First-principles data

r²SCAN+rVV10 run on CoGe(001) [C2/m] on an YCuO2(10-10) [P63/mmc] substrate finished: minimum distance across the interface d_min = 1.87 Å, interface dipole barrier = -0.0726 eV
r²SCAN+rVV10 run on W5Si3(110) [I4/mcm] on an AlP(110) [F-43m] substrate finished: minimum distance across the interface d_min = 2.33 Å, interface dipole barrier = -0.136 eV
r²SCAN+rVV10 run on Fm-3m La(111) on I41/amd ThSiO4(100) finished: minimum distance across the interface d_min = 2.68 Å, interface dipole barrier = 0.59 eV
r²SCAN+rVV10 run on Zn2PN3(100) [Cmc21] on an AlPO4(10-10) [P3121] substrate finished: minimum distance across the interface d_min = 1.91 Å
r²SCAN+rVV10 run on Fm-3m Co2FeAl(110) on Pnma Bi2S3(100) finished: minimum distance across the interface d_min = 2.18 Å
r²SCAN+rVV10 run on Pm-3m AuZn(110) on P63/m PrBr3(10-10) finished: minimum distance across the interface d_min = 2.57 Å, interface dipole barrier = 0.350 eV
r²SCAN+rVV10 run on Y2BiO2(103) [I4/mmm] on a Pb2O3(10-1) [P21/c] substrate finished: minimum distance across the interface d_min = 2.15 Å, interface dipole barrier = -1.12 eV
r²SCAN+rVV10 run on Cmce Ga(111) on R-3m B6As(01-12) finished: minimum distance across the interface d_min = 2.08 Å, interface dipole barrier = -0.436 eV
r²SCAN+rVV10 run on ScAl3(100) [Pm-3m] on a KF(100) [Fm-3m] substrate finished: minimum distance across the interface d_min = 2.12 Å, interface dipole barrier = 4.36 eV
r²SCAN+rVV10 run on In(101) [I4/mmm] on a LiF(100) [Fm-3m] substrate finished: minimum distance across the interface d_min = 3.16 Å, interface dipole barrier = 0.553 eV
r²SCAN+rVV10 run on AuSn4(010) [Ccce] on a La2O3(0001) [P-3m1] substrate, fit 2 finished: minimum distance across the interface d_min = 2.22 Å, interface dipole barrier = 1.17 eV
r²SCAN+rVV10 run on Ti(10-10) [P63/mmc] on a TlBr(110) [Pm-3m] substrate finished: minimum distance across the interface d_min = 2.58 Å, interface dipole barrier = -0.404 eV
r²SCAN+rVV10 run on Mo(110) [Im-3m] on a K3AuO(110) [Pm-3m] substrate finished: minimum distance across the interface d_min = 3.31 Å, interface dipole barrier = 2.83 eV
r²SCAN+rVV10 run on CuAl(11-2) [C2/m] on a HfSiO4(101) [I41/amd] substrate finished: minimum distance across the interface d_min = 1.80 Å, interface dipole barrier = 1.86 eV
r²SCAN+rVV10 run on Im-3m Mo(100) on Pnma Mg2SiO4(010) finished: minimum distance across the interface d_min = 2.12 Å, interface dipole barrier = 1.10 eV
r²SCAN+rVV10 run on P21/m MoTe2(001) on Pnma SnSe(100) finished: minimum distance across the interface d_min = 3.47 Å, interface dipole barrier = 0.154 eV
r²SCAN+rVV10 run on Bi2Ir2O7(110) [Fd-3m] on an InGaAs2(100) [P-4m2] [zincblende (110)] substrate finished: minimum distance across the interface d_min = 1.92 Å, interface dipole barrier = -0.209 eV
r²SCAN+rVV10 run on P4/mmm PdHg(101) on C2/c ZrMo2O8(20-1) finished: minimum distance across the interface d_min = 2.25 Å, interface dipole barrier = -0.75 eV
r²SCAN+rVV10 run on TbTe(100) [Fm-3m] on an InGaZnO4(11-20) [R3m] substrate finished: minimum distance across the interface d_min = 1.99 Å, interface dipole barrier = -0.628 eV
r²SCAN+rVV10 run on ZnSnP2(101) [I-42d] on an AgInS2(101) [I-42d] substrate, fit 2 finished: closest atomic contact across the interface = 2.12 Å
r²SCAN+rVV10 run on Fm-3m Rh(100) on I4/mmm Ba2SnO4(001), fit 2 finished: minimum distance across the interface d_min = 2.22 Å, interface dipole barrier = 3.25 eV
r²SCAN+rVV10 run on RuB2(001) [Pmmn] on a NbAs(001) [I41md] substrate finished: minimum distance across the interface d_min = 2.29 Å
r²SCAN+rVV10 run on P63/mcm Y5Ge3(0001) on P21/c Ba2Bi2O5(10-1) finished: minimum distance across the interface d_min = 2.04 Å, interface dipole barrier = 0.60 eV
r²SCAN+rVV10 run on Al(110) [Fm-3m] on a GaN(110) [F-43m] substrate finished: minimum distance across the interface d_min = 1.86 Å, interface dipole barrier = -0.336 eV